Calculations on SnF2 (Fm-3m) with MS2 yield a unit-cell volume of 193.1 Å³ and a number of atoms in the cell of 12.
Calculations on Ir3FeY2 (R-3m) with r2SCAN meta-GGA yield a unit-cell volume (hexagonal axes) of 315.0 Å³, a number of atoms in the cell of 18 and a volume per atom of 17.50 Å³.
Calculations on AuTe2I (Pmma) with GGA-PBEsol yield a unit-cell volume (Z = 2) of 239.0 Å³.
Calculations on Sc6C2N (C2/m) with GGA-PBEsol yield a unit-cell volume (18 atoms) of 299.1 Å³.
With PBE+D3(BJ), we obtain for trigonal Se (remark: doubtful: it relaxed to a cell whose proportions differ from the given one's by over 8%) a unit-cell volume (3 atoms) of 73.18 Å³.
With DFT-LDA, we obtain for α-Na2CO3 a unit-cell volume of 137.4 Å³, a number of atoms in the cell of 12 and a volume per atom of 11.45 Å³.
With r2SCAN meta-GGA, we obtain for RhSb2 (Pnnm) a unit-cell volume of 133.5 Å³ and a number of formula units Z of 2.
Calculations on V6NO (R-3) with GGA-PBEsol yield a unit-cell volume (hexagonal axes, Z = 3) of 266.1 Å³.